DFT results

BaGe in Cmcm, No. 63 was studied in DFT-PBEsol, where its unit-cell volume (8 atoms) equals 267.2 Å³.

LiInSi2O6 in C2/c was studied in DFT (r2SCAN), where its unit-cell volume (Z = 4) equals 451.2 Å³ and its volume per atom equals 11.28 Å³.

Within DFT (r2SCAN), Au7Al in Fm-3m, No. 225 is found to have a unit-cell volume (32 atoms) of 551.4 Å³.

Within MACE-MPA-0 (machine-learned potential), Pb2Cd6Se7S in Cm is found to have a unit-cell volume of 808.3 Å³ and a number of atoms in the cell of 32.

Within PET-OMat-S+D3(BJ) (machine-learned potential), CaAl2C2 in P-3m1, No. 164 is found to have a unit-cell volume of 63.72 Å³ and a number of atoms in the cell of 5.

Within DFT-PBE, Tl2MnCoBr6 in P-3m1 is found to have a unit-cell volume of 305.1 Å³ and a number of atoms in the cell of 10.

MgZn3O4 in P-43m, No. 215 was studied in DFT (r2SCAN), where its unit-cell volume equals 94.56 Å³ and its number of formula units Z equals 1.

CuCoP in P4/nmm, No. 129 was studied in PET-OMat-S (machine-learned potential), where its unit-cell volume equals 71.83 Å³ and its number of atoms in the cell equals 6.